Calculated properties

crystal, space group, functional, Mn atomic magnetic moment μ(Mn) [μB], Cr atomic magnetic moment μ(Cr) [μB]
MnCr3Te8, R-3m, r²SCAN+rVV10, 3.50, 2.97